DFT results

| crystal | space group | system | functional | remark | result | experimental value |
|---|---|---|---|---|---|---|
| trigonal Cs3RbCo2Cl8 | P-3m1 | - | r2SCAN+U+rVV10 | - | total magnetic moment per atom 0.00 μ_B/atom | - |
| orthorhombic SiS | Pnma | - | HSE06 | - | calculated minimum vertical gap between the valence and conduction bands 0.77 eV | - |
| Y2Bi2O7 | P21 | - | HSE06 | - | calculated E_gap 2.36 eV | - |
| tetragonal Sr3Te2S | I4/mmm | point defect Sr_i, optimal growth conditions for forming the defect | r2SCAN+rVV10 with HSE06 band edges | further charges may be stable | formation energy with the Fermi level at midgap 0.40 eV | - |
| C6H4AgNO2 | P21/c | - | r2SCAN+rVV10 | - | EFG tensor eigenvalue V_zz for Ag -15.7 ×10²¹ V/m²; Ag quadrupolar asymmetry parameter η_Q 0.84; EFG tensor eigenvalue V_zz for N -6.42 ×10²¹ V/m²; N quadrupolar asymmetry parameter η_Q 0.24; N quadrupolar coupling constant C_Q (absolute value) 3.17 MHz; highest-frequency N NQR line 2.57 MHz | - |
| rhombohedral Tl6PbBr8 | R-3 | - | HSE06 | - | calculated E_gap 3.62 eV | - |
| rhombohedral Tl2CaS2 | R-3m | scheme: MBD-FI, parts: layers | the tool for HSE06 with many-body dispersion | - | exfoliation energy E_exf at the HSE06 level with no vdW term 1.4 meV/Å² | - |
| triclinic Ni2Cu3Zn2 | P-1 | - | r2SCAN | - | ε_1 at 633 nm -8.3; imaginary permittivity ε″ at 633 nm 16 | - |
| orthorhombic Ta2O5 | Pbam | - | HSE06 | - | calculated E_gap 4.47 eV | Ta2O5 (phase not stated): band gap = 3.9 eV |
| orthorhombic ZrIrSi | Pnma | - | PBEsol+SOC | - | λ_ep 0.56; relative contribution of the three lowest phonon branches to λ 18 %; SC transition temperature (Tc) 2.2 K; anisotropic T_c 2.3 K; McMillan T_c 2.5 K; superconducting transition temperature from the Allen–Dynes formula 2.5 K | superconducting temperature = 2.04 K (C37 (Co2Si type)) |
| triclinic C32H36N2O4S2 | P-1 | - | r2SCAN+rVV10 shifted to the HSE06 gap | - | calculated offset of the absorption onset above the band gap 0.13 eV; E_onset (direct absorption, α = 10/μm) 2.87 eV; α_dir(589 nm) 0.00 per μm; ideal PCE at 0.5 μm absorber thickness (direct transitions only) 4.0 % | - |
| monoclinic LiSn2I5 | C2 | +2% [100] uniaxial strain, lateral dimensions fixed | AM05 | - | calculated E_gap 1.27 eV | - |